Computed values

| Formula | Space group | Functional | Result |
|---|---|---|---|
| rhombohedral K3La3HfS8 | R-3m | r2SCAN+rVV10 | energy separation between the two highest valence bands 0.00 eV |
| orthorhombic Zr4PdAu | Cmmm | r2SCAN meta-GGA | E_form -0.48 eV/atom |